Calculated properties

According to DFT-r2SCAN, Ag3In(IO3)6 [P-1] has an Ag 4d PDOS per atom integrated over occupied states of 9.9, an occupied Ag 4d band center relative to the valence band maximum of -1.26 eV, an In 5s PDOS per atom integrated over occupied states of 0.5, an occupied In 5s band center relative to the valence band maximum of -6.86 eV, an In 5p PDOS per atom integrated over occupied states of 0.7 and an occupied In 5p band center relative to the valence band maximum of -5.06 eV. At the DFT-r2SCAN level, intermetallic YSc2Rh [No. 63] shows an Y 4d PDOS per atom integrated over occupied states of 2.1, a band center ε_4d − EF of occupied Y states of -1.53 eV, a Sc 3d PDOS per atom integrated over occupied states of 1.7, a band center ε_3d − EF of occupied Sc states of -1.57 eV, a Rh 4d PDOS per atom integrated over occupied states of 8.4 and a band center ε_4d − EF of occupied Rh states of -2.88 eV. According to r²SCAN+rVV10, C12H14N2O5 [No. 2] has a N 2p PDOS per atom integrated over occupied states of 3.1 and an occupied N 2p band center relative to the valence band maximum of -6.32 eV. According to DFT-r2SCAN, intermetallic La2AuIn7 [No. 99] has a La 5d PDOS per atom integrated over occupied states of 2.0, a band center ε_5d − EF of occupied La states of -2.26 eV, a La 4f PDOS per atom integrated over occupied states of 0.2, a band center ε_4f − EF of occupied La states of -1.24 eV, an Au 5d PDOS per atom integrated over occupied states of 9.5 and a band center ε_5d − EF of occupied Au states of -5.33 eV. According to r²SCAN+U, T′-Sm2CuO4 [I4/mmm] has a Sm 5d PDOS per atom integrated over occupied states of 1.3, an occupied Sm 5d band center relative to the valence band maximum of -2.43 eV, a Cu 3d PDOS per atom integrated over occupied states of 9.2, an occupied Cu 3d band center relative to the valence band maximum of -3.88 eV, an O 2p PDOS per atom integrated over occupied states of 4.9 and an occupied O 2p band center relative to the valence band maximum of -1.93 eV. At the DFT-r2SCAN level, the lutetium aluminum boride LuAlB4 [No. 55] shows a B 2p PDOS per atom integrated over occupied states of 2.6 and a band center ε_2p − EF of occupied B states of -5.14 eV. According to DFT-r2SCAN, the cesium neodymium chromium oxide Cs3NdCr3O12 [No. 15] has an O 2p PDOS per atom integrated over occupied states of 4.7 and an occupied O 2p band center relative to the valence band maximum of -1.90 eV. According to r²SCAN+rVV10, CuC4N10H10Cl2 [No. 2] has a H 1s PDOS per atom integrated over occupied states of 0.6, an occupied H 1s band center relative to the valence band maximum of -6.34 eV, a Cl 3p PDOS per atom integrated over occupied states of 5.6 and an occupied Cl 3p band center relative to the valence band maximum of -1.63 eV.